First-principles data

Crystal & Space group & Method & ΔE$_{mix}$ vs. Cc AgAlSeTe and Cc AgAlSeS [meV atom⁻¹] \\
\hline
Al$_{2}$Ag$_{2}$Se$_{2}$TeS & P1 & mBEEF & 9.304 \\